Simulation summary

[DFT (PBEsol)] Li3Ag3Sb2O8 [R3]: mass per unit volume = 5.693 g cm⁻³, average nearest-neighbor distance ⟨d_NN⟩ = 1.995 Å, unit-cell parameter a = 8.564 Å, c-axis lattice parameter = 9.862 Å, mean Ag–neighbor distance (4 nearest neighbors) = 2.338 Å, mean Li–neighbor distance (4 nearest neighbors) = 2.091 Å
[DFT (r2SCAN)] trigonal Ba2GaSn3 [P3m1]: mass per unit volume = 5.70 g cm⁻³, decomposition energy (negative if stable) = 14 meV/atom, energy of cohesion = 3.45 eV atom⁻¹, total density of states (TDOS) at E_F = 0.32 per eV per atom